First-principles data

r2SCAN+rVV10 predicts that Im-3m W(110) on Pnma CaSnO3(001), fit 2 (remark: this method failed a lab check: work of separation) has an ideal work of separation (W_sep) of 3.40 J/m^2.
r2SCAN+rVV10 gives cubic Cs(110)/rhombohedral Bi(0001) an ideal work of separation (W_sep) of 0.586 J/m^2, a shortest interatomic distance across the interface of 3.70 Å and a work function of Cs minus that of Bi of -1.98 eV.
r2SCAN+rVV10 predicts that tetragonal MgF₂(110)/tetragonal ScVO₄(100) has an ideal work of separation (W_sep) of 0.92 J/m^2, a shortest interatomic distance across the interface of 2.01 Å and an interfacial dipole of 0.06 eV.
r2SCAN+rVV10 gives tetragonal In(101)/tetragonal Sn(100), lattice match 4 an ideal work of separation (W_sep) of 1.06 J/m^2, a shortest interatomic distance across the interface of 3.02 Å and a work function of In minus that of Sn of -0.0528 eV.
r2SCAN+rVV10 predicts that R3m InSe(0001) on F-43m AlAs(111)A has an ideal work of separation (W_sep) of 0.41 J/m^2, a shortest interatomic distance across the interface of 2.84 Å and an interfacial dipole of -0.46 eV.
r2SCAN+rVV10 predicts that monoclinic ScTaO₄(111̄)/monoclinic K₂PaF₇(001) has an ideal work of separation (W_sep) of 1.23 J/m^2, a shortest interatomic distance across the interface of 2.02 Å and an interfacial dipole of -0.11 eV.
r2SCAN+rVV10 predicts that hexagonal MoSe₂(0001)/cubic K₂O(111) has an ideal work of separation (W_sep) of 0.374 J/m^2, a shortest interatomic distance across the interface of 3.27 Å and an interfacial dipole of 2.35 eV.
r2SCAN+rVV10 gives tetragonal Sr₂ZnN₂(001)/tetragonal AlInAs₂(001) [zincblende (100)] an ideal work of separation (W_sep) of 0.938 J/m^2, a shortest interatomic distance across the interface of 2.08 Å and an interfacial dipole of -2.00 eV.
r2SCAN+rVV10 gives hexagonal Ti₂AlC(0001)/monoclinic TaAs₂(201̄) an ideal work of separation (W_sep) of 4.52 J/m^2, a shortest interatomic distance across the interface of 2.47 Å and a work function of Ti₂AlC minus that of TaAs₂ of -0.39 eV.
r2SCAN+rVV10 predicts that cubic MgS(100)/orthorhombic Cs₂Se₃(010) has an ideal work of separation (W_sep) of 0.35 J/m^2, a shortest interatomic distance across the interface of 2.85 Å and an interfacial dipole of 1.93 eV.
r2SCAN+rVV10 predicts that P4/mmm TiAlN2(001) [rock salt (100)] on Pm-3m SrTiO3(100) (remark: this method failed a lab check: work of separation) has an ideal work of separation (W_sep) of 2.17 J/m^2.
r2SCAN+rVV10 predicts that cubic Sc₂O₃(100)/rhombohedral BaNiF₆(101̄0) has an ideal work of separation (W_sep) of 0.99 J/m^2, a shortest interatomic distance across the interface of 2.12 Å and an interfacial dipole of -0.49 eV.
r2SCAN+rVV10 predicts that cubic InP(110)/tetragonal AlInAs₂(112) [zincblende (110)], lattice match 2 has an ideal work of adhesion of 1.70 J/m^2, a shortest interatomic distance across the interface of 2.38 Å and an interfacial dipole of 0.02 eV.
r2SCAN+rVV10 predicts that cubic TiRu(100)/orthorhombic CaSO₄(010) (remark: this method failed a lab check: work of separation) has an ideal work of separation (W_sep) of 0.75 J/m^2.
r2SCAN+rVV10 predicts that cubic Ir(111)/cubic Nb₃Ge(111) has an ideal work of separation (W_sep) of 4.80 J/m^2, a shortest interatomic distance across the interface of 2.54 Å and a work function of Ir minus that of Nb₃Ge of 1.92 eV.
r2SCAN+rVV10 predicts that orthorhombic ZrO₂(100)/rhombohedral BaGeF₆(101̄0) has an ideal work of separation (W_sep) of 0.50 J/m^2, a shortest interatomic distance across the interface of 2.39 Å and an interfacial dipole of 1.04 eV.
r2SCAN+rVV10 gives tetragonal Ba₂ZrO₄(110)/monoclinic Nb₂O₅(100) an ideal work of separation (W_sep) of 1.67 J/m^2, a shortest interatomic distance across the interface of 1.92 Å and an interfacial dipole of -2.14 eV.
r2SCAN+rVV10 gives Ca(001) on Ti2N(111) (anti-rutile structure) a separation work of 1.33 J/m^2, a min(W_sep, 2γ_metal) of 1.10 J/m^2, a contact angle θ of 0 degrees and an interfacial distance of 2.50 Å.
r2SCAN+rVV10 gives tetragonal XeF₂(101)/orthorhombic ScAlN₂(110) [wurtzite (10-10)] an ideal work of separation (W_sep) of 2.10 J/m^2, a shortest interatomic distance across the interface of 1.68 Å and an interfacial dipole of 2.28 eV.
r2SCAN+rVV10 gives Fm-3m LaTe(100) on P63/mmc MoS2(0001) (remark: this method failed a lab check: work of separation) an ideal work of separation (W_sep) of 0.70 J/m^2.
r2SCAN+rVV10 predicts that cubic HfB₁₂(110)/cubic Al(111), lattice match 2 has an ideal work of separation (W_sep) of 2.54 J/m^2, a shortest interatomic distance across the interface of 2.17 Å and a work function of HfB₁₂ minus that of Al of 0.366 eV.
r2SCAN+rVV10 predicts that trigonal PtSe₂(0001)/cubic CaTe(100) (remark: this method failed a lab check: work of separation) has an ideal work of separation (W_sep) of 0.339 J/m^2.
r2SCAN+rVV10 predicts that I-42d ZnSnAs2(110) on I-42d CdGeAs2(110) has an ideal work of adhesion of 1.49 J/m^2, a shortest interatomic distance across the interface of 2.45 Å and an interfacial dipole of 0.04 eV.
r2SCAN+rVV10 predicts that hexagonal Ti₂AlC(0001)/tetragonal TlAlF₄(001) (remark: this method failed a lab check: work of separation) has an ideal work of separation (W_sep) of 0.520 J/m^2.